First-principles data

Formula & Space group & Method & Remark & Result \\
\hline
Li3TcO5 & Cc & r2SCAN & - & magnetic moment 0.00 μB per formula unit \\
IrCaO3 & Cmcm, no. 63 & HSE06 & the magnetic order is undecided & total magnetic moment per formula unit 0.00 μB \\
BaZrP2 & I4/mcm & r2SCAN & - & net moment 0.00 μB/formula unit \\
Pt2Te & P63/mmc & r2SCAN & - & net moment per formula unit 0.00 μB \\
Ga3Ir2Sc3 & P-6m2, no. 187 & PBE & - & net magnetic moment 0.00 μB/formula unit \\
Tl2Ni(H2P2O7)2·2H2O & P-1, no. 2 & r2SCAN+U+rVV10 & - & magnetic moment per formula unit 2.00 μB \\
Rh5NiSc2B2 & P4/mbm, no. 127 & r2SCAN & - & total magnetization 1.68 μB per formula unit \\
InSn2I5 & Cmcm & r2SCAN & - & magnetic moment 0.00 μB per formula unit \\